compound, symmetry, case, method, remark, result
Rh5V, Cmmm, -, r2SCAN, -, nearest neighbours (V–Rh) 2.62 Å; nearest neighbours (Rh–Rh) 2.63 Å
CeCsF5, P21/c, -, r²SCAN+SOC, -, valence spin splitting 0.00 meV; valence spin splitting coefficient α 0.00 eV Å; conduction spin splitting 0.00 meV; conduction spin splitting coefficient α 0.00 eV Å
Br4ClCs2OTa, I4mm, -, r2SCAN, -, density 4.449 g/cm³; mean distance to the nearest neighbour 2.650 Å; lattice constant a 7.421 Å; lattice constant c 11.09 Å; mean distance from Cl to its nearest neighbour 2.626 Å; mean distance from Br to its nearest neighbour 2.576 Å
O6SbTiY, P312, -, r2SCAN, -, net moment 0.00 μB/atom
AgSc3Zn2(001) slab, P4/mmm, "outermost layer Sc, subsurface Zn and, on the other side, outermost layer Ag, subsurface Sc", r2SCAN, -, mean surface energy 1.44 J/m²; mean tensile surface stress averaged over directions 1.6 N/m
KNiScCl6, P312, -, r²SCAN+U+rVV10, -, field gradient Vzz (K) -1.11 ×10²¹ V/m²; field gradient's asymmetry (K) 0.00; quadrupole coupling size (K) 1.62 MHz; highest NQR line (K) 0.809 MHz; field gradient Vzz (Ni) 0.095 ×10²¹ V/m²; field gradient's asymmetry (Ni) 0.00
AlTa6W5(001) slab, Immm, film thickness 6.8 Å, PBEsol, -, density of states within about 0.2 eV of the Fermi level 0.933 states/eV per atom
alpha-Cs2CdI4, P21/m, -, HSE06, -, electronic permittivity 3.22; refractive index 1.79; birefringence 0.020; reflectance below the gap 0.081; electronic polarisability 33.7 Å³ per formula unit
AsNO, Cc, fixed PNO cell, evGW0@r²SCAN, -, calculated smallest direct gap 5.911 eV
MgSr2Te3, Pnma, -, r²SCAN+rVV10, -, energy above hull 59 meV/atom; cohesive energy 3.85 eV/atom; density 4.77 g/cm³; formation energy with spin-orbit coupling -1.635 eV/atom
La2Pd9Zr, P4/mmm, "neutral lanthanum vacancy (V_{La}), 24-site supercell, all Δμ = 0 relative to the elemental phases", PET-MAD-S 1.6 (machine-learned potential), -, defect formation energy 4.52 eV
F6KRb2Rh, Fm-3m, holes in the valence band, HSE06+SOC, "The holes are so heavy that they may hop rather than move in bands, which the calculation assumes", Seebeck coefficient at 600 K (doping 1e+18 per cm³) 829 μV/K; Seebeck coefficient at 600 K (doping 1e+19 per cm³) 630 μV/K; Seebeck coefficient at 600 K (doping 1e+20 per cm³) 432 μV/K; Seebeck coefficient at 600 K (doping 1e+21 per cm³) 228 μV/K